First-principles data

With rev-vdW-DF2, we obtain for Hf2PtS4Se2 (space group P3m1) a unit cell volume (Z = 1) of 198.8 Å³.

Calculations on SnZn₂GeP₄ (space group I4̄) with r2SCAN+rVV10 yield a unit cell volume of 336.3 Å³, a number of formula units Z of 2 and a volume per atom of 21.02 Å³.

With r²SCAN, we obtain for Cu₃CoW₄Nb₄Ti₄ (space group P4̄3m) a unit cell volume (16 atoms) of 248.5 Å³ and a volume per atom of 15.53 Å³.

Calculations on 1T-PtTe₂ with r2SCAN+rVV10 yield a unit cell volume (3 atoms) of 74.96 Å³.

With r2SCAN+D3(BJ), we obtain for ZrNAt (space group Pmmn) a unit cell volume (6 atoms) of 151.9 Å³.

Calculations on InMg₂ (space group P6̄2m) with r²SCAN yield a unit cell volume of 203.7 Å³ and a number of formula units Z of 3.

With GGA-PBEsol, we obtain for Bi₂Ba₂O₅ (space group Ima2) a unit cell volume of 687.4 Å³ and a number of atoms in the cell of 36.

With EAM (force field), we obtain for Cu₄AgNi (space group P3̄m1) a unit cell volume of 77.20 Å³, a number of formula units Z of 1 and a volume per atom of 12.87 Å³.

Calculations on AlO₃H₃ (space group P2₁2₁2₁) with HSE06 yield a unit cell volume of 187.9 Å³ and a number of formula units Z of 4.

With HSE06, we obtain for Ca3ZnAg2 (space group P4/mmm) a unit cell volume (6 atoms) of 156.4 Å³.

Calculations on Sc₃LaO₆ (space group R3̄) with r²SCAN yield a unit cell volume (hexagonal axes, Z = 3) of 419.0 Å³ and a volume per atom of 13.97 Å³.

With HSE06, we obtain for ScTiTaO6 (space group P-31c) a unit cell volume (18 atoms) of 205.0 Å³.

With r²SCAN, we obtain for Ge₃As₂P (space group C2/m) a unit cell volume of 579.6 Å³ and a number of atoms in the cell of 24.

Calculations on PtSnTiS₆ (space group P3m1) with rVV10 yield a unit cell volume (9 atoms) of 188.6 Å³.

Calculations on AlGa₂InSbAs₃ (space group Amm2) with r2SCAN-L yield a unit cell volume of 413.7 Å³, a number of atoms in the cell of 16 and a volume per atom of 25.85 Å³.

Calculations on RhPtCa₂O₆ (space group P2₁/c) with r²SCAN yield a unit cell volume (20 atoms) of 225.0 Å³.

Calculations on BaSr3Zr4O12 (space group Amm2) with r²SCAN yield a unit cell volume (40 atoms) of 567.5 Å³ and a volume per atom of 14.19 Å³.

With r2SCAN+rVV10, we obtain for ReTeSe (space group P1̄) a unit cell volume of 278.2 Å³, a number of formula units Z of 4 and a volume per atom of 23.18 Å³.

Calculations on Ca2ZnNi2 (space group Immm) with HSE06 yield a unit cell volume (10 atoms) of 194.3 Å³ and a volume per atom of 19.43 Å³.

Calculations on GaAlFe (space group Fdd2) with B3PW91 yield a unit cell volume (Z = 8) of 301.4 Å³ and a volume per atom of 12.56 Å³.

Calculations on Nd₂O₃ (space group R3̄) with r²SCAN yield a unit cell volume (hexagonal axes, 60 atoms) of 1040 Å³.

With r²SCAN, we obtain for GeHfN2O (space group Cm) a unit cell volume (Z = 2) of 174.6 Å³.

With MACE-MPA-0 (machine-learned potential), we obtain for Sn₅Cd₃Zn₃GeAs₁₂ (space group P1) a unit cell volume (24 atoms) of 655.5 Å³.

With LDA, we obtain for rock-salt AlAs (space group Fm-3m) a unit cell volume of 141.8 Å³ and a number of atoms in the cell of 8.